First-principles data

compound	symmetry	system	functional	median free path (heat carriers) [nm]	median speed (heat carriers) [km/s]	median lifetime (heat carriers) [ps]
trigonal RbGeIO₆	P312	temperature: 600 K	r2SCAN	6.6	2.6	2.4